GaNbO4 [C2/m, monoclinic], V_Nb center; HSE06 (remark: further charges may be stable); (2-/5-) defect level above the top of the valence band 3.62 eV; (2-/5-) defect level below the bottom of the conduction band 1.50 eV
ordered Mg0.25Cd0.25Zn0.5Se [I-42m, tetragonal], V_Mg center; r²SCAN+rVV10 with HSE06 band edges (remark: further charges may be stable); (2+/0) defect level above the top of the valence band 0.46 eV; (2+/0) defect level below the bottom of the conduction band 1.98 eV; (1-/2-) defect level above the top of the valence band 1.21 eV; (1-/2-) defect level below the bottom of the conduction band 1.22 eV
Ga4SbAs3 [P-43m], C on Sb's site; HSE06; (0/1-) defect level above the top of the valence band 0.03 eV; (0/1-) defect level below the bottom of the conduction band 0.81 eV
AgCuCdSiTe4 [I-4], Sr on Ag's site; HSE06; (1+/0) defect level above the top of the valence band 1.15 eV; (1+/0) defect level below the bottom of the conduction band 0.01 eV